| formula | space group | system | theory | remark | result |
|---|---|---|---|---|---|
| InSeO3F | P-1 | - | MS-B86bl | - | harmonic average of the effective mass of holes over crystal directions 2.754 m_0; median photon energy of the optical transitions 8.738 eV |
| Ba$_{3}$Ti$_{2}$O$_{7}$ | Imm2 | -3% biaxial strain in the (010) plane, other dimensions held | rSCAN | doubtful | harmonic average of the effective mass of holes over crystal directions 0.758 m_0 |
| C12Cl8N4O2 | C2/m | - | DFT-LDA | - | harmonic average of the effective mass of holes over crystal directions 2.134 m_0 |
| CaMoS$_{4}$ | I4$_{1}$/a | - | mBJ | - | harmonic average of the effective mass of holes over crystal directions 1.377 m_0 |
| AuAlSe$_{2}$ | R$\bar{3}$m | - | r2SCAN+SOC | - | harmonic average of the effective mass of holes over crystal directions 0.521 m_0 |
| Ga4SnO8 | C2/m | - | DFT (PBEsol) | doubtful | harmonic average of the effective mass of holes over crystal directions 2.803 m_0 |
| LaNaRb$_2$F$_6$ | I4/m | - | HISS | doubtful | harmonic average of the effective mass of holes over crystal directions 6.320 m_0 |
| Sr2AuP | Fm-3m | - | WC | - | harmonic average of the effective mass of holes over crystal directions 0.168 m_0 |
| C$_{4}$H$_{10}$N$_{4}$O$_{2}$ | P2$_{1}$/c | - | r2SCAN+D3(BJ)-ATM | doubtful | harmonic average of the effective mass of holes over crystal directions 5.695 m_0 |
| In$_{2}$S$_{2}$Se | Immm | - | DFT (r2SCAN) | doubtful | harmonic average of the effective mass of holes over crystal directions 1.088 m_0 |
| MgLi$_{2}$SnSSe$_{3}$ | Cm | - | hybrid DFT (HSE06) | doubtful | harmonic average of the effective mass of holes over crystal directions 0.636 m_0 |
| SrHgGeSe$_{4}$ | Ama2 | - | DFT (r2SCAN) | - | harmonic average of the effective mass of holes over crystal directions 0.625 m_0 |
| gamma-trigermanium tetranitride | - | -2.4% biaxial strain in the (110) plane | mBJ | - | harmonic average of the effective mass of holes over crystal directions 0.946 m_0; median photon energy of the optical transitions 9.850 eV |
| Cs$_{2}$ScI$_{5}$ | P4/mmm | +0.75% uniaxial strain along [001] | hybrid DFT (HSE06) | doubtful | harmonic average of the effective mass of holes over crystal directions 0.927 m_0 |
| SbAs$_{3}$Se$_{6}$ | P2$_{1}$/m | +1.6% uniaxial strain along [100] | r2SCAN+D3(BJ) | - | harmonic average of the effective mass of holes over crystal directions 0.532 m_0; strain energy E$_{s}$ 0.532 meV per atom; tension-positive uniaxial stress 0.433 GPa |
| Rb3SbSe4 | I-43m | - | DFT (r2SCAN) | - | harmonic average of the effective mass of holes over crystal directions 1.592 m_0 |
| Sr$_{4}$Te$_{2}$BrCl$_{3}$ | Cm | - | rVV10 | doubtful | harmonic average of the effective mass of holes over crystal directions 0.754 m_0 |
| Na$_{4}$ZnAs$_{2}$ | R$\bar{3}$m | - | DFT-LDA | - | harmonic average of the effective mass of holes over crystal directions 0.648 m_0 |
| GaAl$_{4}$As$_{2}$Sb$_{3}$ | I$\bar{4}$m2 | -0.5% biaxial strain in the (001) plane | DFT (PBEsol) | - | harmonic average of the effective mass of holes over crystal directions 0.164 m_0; strain energy E$_{s}$ 0.387 meV per atom; average in-plane normal stress (+ tensile, − compressive) -0.449 GPa |
| titanite-type CaGe$_{2}$O$_{5}$ | C2/c | at 16 GPa | AM05 | - | harmonic average of the effective mass of holes over crystal directions 2.628 m_0 |